DFT results

K2PmPuTe4 (space group P2/m, No. 10) was studied in r2SCAN+rVV10, where its Pu-site m_spin magnitude (incl. SOC, excl. 4f moments) equals 4.80 μ_B.
Within DFT-r2SCAN, Pr3Os2O10 (space group C2/m, No. 12) is found to have an Os-site m_spin magnitude (incl. SOC, excl. 4f moments) of 0.51 μ_B.